{"compound": "Ni5SiSb", "space_group": "P4/mmm, no. 123", "method": "r2SCAN", "unit cell volume [Å³]": 87.99, "number of atoms in the cell": 7}
{"compound": "BiSb3S3Te3", "space_group": "Cm, no. 8", "method": "PET-OMat-S+D3(BJ) (machine-learned potential)", "unit cell volume (Z = 2) [Å³]": 560.6}
{"compound": "SnPb5S3Te3", "space_group": "Cm, no. 8", "method": "r2SCAN", "cell volume (Z = 2) [Å³]": 746.8}
{"compound": "Mg5HgSTeSe4", "space_group": "Cm, no. 8", "method": "PBEsol", "conventional cell volume [Å³]": 649.2, "number of atoms in the cell": 24}
{"compound": "YPt2Zn3", "space_group": "P6/mmm, no. 191", "method": "PET-OMat-S (machine-learned potential)", "cell volume [Å³]": 104.9, "number of formula units Z": 1, "volume per atom [Å³]": 17.48}
{"compound": "AcTlSe2", "space_group": "R-3m", "method": "HSE06", "unit cell volume (hexagonal axes, Z = 3) [Å³]": 416.0}
{"compound": "Y2RhIrTe2", "space_group": "I-42d, no. 122", "method": "r2SCAN+rVV10", "unit cell volume (24 atoms) [Å³]": 546.5, "volume per atom [Å³]": 22.77}
{"compound": "Pb3SnTe4", "space_group": "R-3m, no. 166", "method": "PET-OMAD-S (machine-learned potential)", "volume of the conventional unit cell (hexagonal axes) [Å³]": 787.6, "number of atoms in the cell": 24}